{"formula": "In2NAs", "sg": "P-4m2, tetragonal", "xc": "PET-OMAD-S (machine-learned potential)", "min. optical phonon freq. at Γ (imag. as negative) [1/cm]": 36.20, "average linear thermal expansion coefficient at 300 K [×10⁻⁶ K⁻¹]": 5.561, "macroscopic Grüneisen parameter at 300 K": 0.793, "constant-pressure heat capacity at 300 K [J/(mol K)]": 89.28, "entropy at 298.15 K [J/(mol K)]": 128.36}
{"formula": "RuPt", "sg": "P4/nmm", "xc": "PET-OMAD-S (machine-learned potential)", "min. optical phonon freq. at Γ (imag. as negative) [1/cm]": 92.88, "average linear thermal expansion coefficient at 300 K [×10⁻⁶ K⁻¹]": 7.514, "macroscopic Grüneisen parameter at 300 K": 2.321, "constant-pressure heat capacity at 300 K [J/(mol K)]": 48.18, "entropy at 298.15 K [J/(mol K)]": 67.76}
{"formula": "Sc3TlC", "sg": "Pm-3m, cubic", "xc": "PET-OMAD-S (machine-learned potential)", "min. optical phonon freq. at Γ (imag. as negative) [1/cm]": 117.8, "average linear thermal expansion coefficient at 300 K [×10⁻⁶ K⁻¹]": 7.884, "macroscopic Grüneisen parameter at 300 K": 1.179, "constant-pressure heat capacity at 300 K [J/(mol K)]": 110.20, "entropy at 298.15 K [J/(mol K)]": 141.15}
{"formula": "CaScSb", "sg": "I4/mmm, tetragonal", "xc": "DFT (PBEsol)", "min. optical phonon freq. at Γ (imag. as negative) [1/cm]": 82.13, "average linear thermal expansion coefficient at 300 K [×10⁻⁶ K⁻¹]": 12.14, "macroscopic Grüneisen parameter at 300 K": 1.244, "constant-pressure heat capacity at 300 K [J/(mol K)]": 74.85, "entropy at 298.15 K [J/(mol K)]": 111.36}
{"formula": "PtP2", "sg": "C2/c, monoclinic", "xc": "DFT (PBEsol)", "min. optical phonon freq. at Γ (imag. as negative) [1/cm]": 104.2, "average linear thermal expansion coefficient at 300 K [×10⁻⁶ K⁻¹]": 4.934, "macroscopic Grüneisen parameter at 300 K": 0.857, "constant-pressure heat capacity at 300 K [J/(mol K)]": 62.58, "entropy at 298.15 K [J/(mol K)]": 70.68}
{"formula": "ordered InSb0.5As0.5", "sg": "P-4m2, tetragonal", "xc": "DFT (PBEsol)", "min. optical phonon freq. at Γ (imag. as negative) [1/cm]": 34.69, "average linear thermal expansion coefficient at 300 K [×10⁻⁶ K⁻¹]": 5.300, "macroscopic Grüneisen parameter at 300 K": 0.604, "constant-pressure heat capacity at 300 K [J/(mol K)]": 48.16, "entropy at 298.15 K [J/(mol K)]": 83.96}
{"formula": "stannite Cu2HgSiTe4", "xc": "DFT (r2SCAN)", "min. optical phonon freq. at Γ (imag. as negative) [1/cm]": 36.69, "average linear thermal expansion coefficient at 300 K [×10⁻⁶ K⁻¹]": 10.20, "macroscopic Grüneisen parameter at 300 K": 1.150, "constant-pressure heat capacity at 300 K [J/(mol K)]": 192.48, "entropy at 298.15 K [J/(mol K)]": 335.52}
{"formula": "HfZr3N", "sg": "Pm-3m", "xc": "DFT (PBEsol)", "min. optical phonon freq. at Γ (imag. as negative) [1/cm]": 141.6, "average linear thermal expansion coefficient at 300 K [×10⁻⁶ K⁻¹]": 5.845, "macroscopic Grüneisen parameter at 300 K": 1.246, "constant-pressure heat capacity at 300 K [J/(mol K)]": 114.65, "entropy at 298.15 K [J/(mol K)]": 156.80}
{"formula": "TaSi", "sg": "P213, cubic", "xc": "DFT (r2SCAN)", "min. optical phonon freq. at Γ (imag. as negative) [1/cm]": 118.0, "average linear thermal expansion coefficient at 300 K [×10⁻⁶ K⁻¹]": 5.884, "macroscopic Grüneisen parameter at 300 K": 1.511, "constant-pressure heat capacity at 300 K [J/(mol K)]": 45.50, "entropy at 298.15 K [J/(mol K)]": 55.68}
{"formula": "ordered Sc0.5In0.5N", "sg": "P4/nmm, tetragonal", "xc": "DFT (r2SCAN)", "min. optical phonon freq. at Γ (imag. as negative) [1/cm]": 117.9, "average linear thermal expansion coefficient at 300 K [×10⁻⁶ K⁻¹]": 8.637, "linear thermal expansion coefficient perpendicular to the c axis at 300 K [×10⁻⁶ K⁻¹]": 8.807, "α_c at 300 K [×10⁻⁶ K⁻¹]": 8.297, "macroscopic Grüneisen parameter at 300 K": 1.875, "constant-pressure heat capacity at 300 K [J/(mol K)]": 40.42}
{"formula": "tolovkite (IrSbS)", "sg": "P213, cubic", "xc": "DFT (r2SCAN)", "min. optical phonon freq. at Γ (imag. as negative) [1/cm]": 109.6, "average linear thermal expansion coefficient at 300 K [×10⁻⁶ K⁻¹]": 6.433, "macroscopic Grüneisen parameter at 300 K": 1.465, "constant-pressure heat capacity at 300 K [J/(mol K)]": 68.40, "entropy at 298.15 K [J/(mol K)]": 83.79}
{"formula": "ordered GaAs0.5Sb0.5", "sg": "Pmm2, orthorhombic", "xc": "DFT (PBEsol)", "min. optical phonon freq. at Γ (imag. as negative) [1/cm]": 42.97, "average linear thermal expansion coefficient at 300 K [×10⁻⁶ K⁻¹]": 6.026, "macroscopic Grüneisen parameter at 300 K": 0.693, "constant-pressure heat capacity at 300 K [J/(mol K)]": 47.30, "entropy at 298.15 K [J/(mol K)]": 72.92}